First-principles data

Task: estimate the AMSET without the carriers' screening of phonons (r2SCAN's bands fitted to HSE06's, with spin-orbit coupling) result for Mg2SnSiP4 (space group I-4).
Answer: mobility of electrons at 900 K by AMSET 30 cm²/(V s), Seebeck coefficient with 10¹⁹ electrons per cm³ at 900 K by AMSET -432 μV/K, mobility of electrons at 900 K by AMSET along the second-best axis 29 cm²/(V s), rate at which polar phonons scatter electrons in the pure crystal at 900 K 92.6 per ps, share of polar phonons in the pure crystal's scattering of electrons at 900 K 89 % and conductivity with 10¹⁹ electrons per cm³ at 900 K by AMSET 39 S/cm

Q: What does AMSET without the carriers' screening of phonons (r2SCAN's bands fitted to HSE06's, with spin-orbit coupling) give for BaKO$_6$WY (space group F-43m, #216) (temperature: 900, bands: hse06, carriers: electrons, doping: 19)?
A: The mobility of electrons at 900 K by AMSET is 3 cm²/(V s), the mobility of electrons at 900 K by AMSET along the second-best axis is 3 cm²/(V s), the share of polar phonons in the pure crystal's scattering of electrons at 900 K is 100 %, the rate at which polar phonons scatter electrons in the pure crystal at 900 K is 760.6 per ps, the mobility with 10¹⁹ electrons per cm³ at 900 K by AMSET is 3 cm²/(V s) and the conductivity with 10¹⁹ electrons per cm³ at 900 K by AMSET is 4 S/cm.

Task: estimate the AMSET without the carriers' screening of phonons (r2SCAN's bands fitted to HSE06's, with spin-orbit coupling) result for wurtz-stannite CdLi$_2$S$_4$Sn.
Answer: mobility of electrons at 900 K by AMSET 19 cm²/(V s), peak power factor with electrons at 900 K by AMSET 2.9 μW/(cm K²), Seebeck coefficient with 10¹⁹ electrons per cm³ at 900 K by AMSET -281 μV/K, peak figure of merit with electrons at 900 K for an assumed lattice 0.23, mobility of electrons at 900 K by AMSET along the second-best axis 17 cm²/(V s) and rate at which polar phonons scatter electrons in the pure crystal at 900 K 254.2 per ps

Task: estimate the AMSET without the carriers' screening of phonons (r2SCAN's bands fitted to HSE06's, with spin-orbit coupling) result for ZnAlAsS (space group R3m).
Answer: mobility of electrons at 900 K by AMSET 63 cm²/(V s), peak power factor with electrons at 900 K by AMSET 15.4 μW/(cm K²), Seebeck coefficient with 10¹⁹ electrons per cm³ at 900 K by AMSET -256 μV/K, peak figure of merit with electrons at 900 K for an assumed lattice 0.45, mobility of electrons at 900 K by AMSET along the second-best axis 63 cm²/(V s) and rate at which polar phonons scatter electrons in the pure crystal at 900 K 111.9 per ps